First-principles data

Compound; Symmetry; Functional; Result
AgCd2InSe4; I-42m; r²SCAN+rVV10 and r²SCAN; "Fröhlich α (electrons) 0.270; polaronic binding energy of a conduction electron 6.7 meV; effective mass of the electron polaron 0.082 m0; Fröhlich polaron coupling constant for holes 0.627; E_b (hole polaron) 16 meV; average energy of the polar longitudinal-optic modes 25 meV"
C16H26Cl2CoN2O2; P-1; r²SCAN+rVV10; "E above hull 126 meV per atom; cohesive energy E_c 4.49 eV per atom; density 1.55 g cm⁻³"